{"compound": "NbIrSe4", "space_group": "Pmn21", "method": "r²SCAN+rVV10 shifted to the HSE06 gap", "calculated onset–gap separation (E_onset − E_gap) [eV]": 0.05, "photon energy at which the direct absorption coefficient reaches 10 μm⁻¹ [eV]": 0.77, "linear absorption coefficient (direct transitions, 589 nm) [per μm]": 15, "ideal solar cell efficiency η (thickness L = 0.5 μm, direct absorption) [%]": 15.6}
{"compound": "CsKAsH", "space_group": "P3m1", "system": "on the lattice of CsKPH", "method": "B1WC", "calculated minimum direct band gap [eV]": 2.111}
{"compound": "K3La2PrO6", "space_group": "C2/m", "method": "r²SCAN", "remark": "4f levels left out", "E_hull [meV/atom]": 0.0, "mass density [g/cm3]": 4.74}
{"compound": "NpFrF6", "space_group": "P-1, no. 2", "method": "r²SCAN+U", "zz component of the Fr electric-field-gradient tensor in its principal axis system [×10²¹ V/m²]": 16.0, "EFG asymmetry parameter η at the Fr site": 0.08}
{"compound": "RhZnMgO4", "space_group": "Imma, no. 74", "method": "r²SCAN", "heat of formation [eV/atom]": -1.71}
{"compound": "U2NaK3Te6", "space_group": "C2/m, no. 12", "method": "r²SCAN+rVV10", "⟨q_Bader⟩(K) [e]": 0.79, "⟨q_Bader⟩(Na) [e]": 0.85, "⟨q_Bader⟩(U) [e]": 1.79, "⟨q_Bader⟩(Te) [e]": -1.13}
{"compound": "SrCaAuAg", "space_group": "F-43m", "system": "(110) surface, 7.9 Å film", "method": "HSE06", "remark": "doubtful: it includes the strain energy of another functional's geometry", "E_surf [J/m^2]": 0.51}
{"compound": "AlInS2", "space_group": "R-3m, no. 166", "method": "SevenNet-0 (machine-learned potential)", "frequency of the lowest Γ-point optical mode (negative values denote imaginary frequencies) [1/cm]": -67.94}
{"compound": "Ti2CrAg2S6", "space_group": "C2/m, no. 12", "method": "r²SCAN", "effective mass of holes in the b direction [mₑ]": 0.82, "hole effective mass along the a axis [mₑ]": 8.4}
{"compound": "Cd2K2STe2", "space_group": "C2/m, no. 12", "method": "GW (G0W0 from r²SCAN)", "calculated electronic band gap [eV]": 2.78}
{"compound": "amorphous Ge46Se49Te5", "method": "r²SCAN+rVV10", "remark": "a learned potential made the glass; its conductivities tend to be high", "Cahill-Pohl lower limit to the thermal conductivity at 300 K [W m⁻¹ K⁻¹]": 0.34, "Cahill-Pohl minimum thermal conductivity at high temperature [W m⁻¹ K⁻¹]": 0.35, "longitudinal sound speed c_L [km s⁻¹]": 2.70, "S-wave velocity [km s⁻¹]": 1.49}
{"compound": "Zn2PtMg3Y3", "space_group": "P-62m, no. 189", "method": "r²SCAN", "shear modulus [GPa]": 26.4, "elastic modulus [GPa]": 69.9, "lateral contraction ratio ν": 0.32, "mass density [g/cm3]": 5.50, "inverse volume compressibility [GPa]": 65.9, "universal anisotropy index A^U": 1.3}
{"compound": "Al4Pt4Y3", "space_group": "Immm, no. 71", "method": "r²SCAN", "calculated E_gap with SO coupling [eV]": 0.00}
{"compound": "ScCu2Zn5", "space_group": "Immm", "method": "r²SCAN", "spectral width of the hyperbolic regime [eV]": 0.00, "average interband ε₂ between 800 and 2500 nm": 37}
{"compound": "Mg5Pd10Si16", "space_group": "F-43m", "system": "(110) surface, ending in 4 Si over Mg and, on the other side, ending in Mg3Pd4Si4 over 4 Si", "method": "r²SCAN", "surface energy γ̄ (mean of top and bottom surfaces) [J/m^2]": 1.31, "mean tensile surface stress averaged over in-plane directions [N/m]": 0.9}
{"compound": "MgSe2", "space_group": "Pnnm, no. 58", "method": "r²SCAN", "specific isochoric heat capacity c_v at T = 298 K [J/g·K]": 0.385}